First-principles data

Task: estimate the r²SCAN result for the (100) surface of WPt2Ni (I4/mmm) (3.8 Å film).
Answer: surface formation energy 2.51 J/m²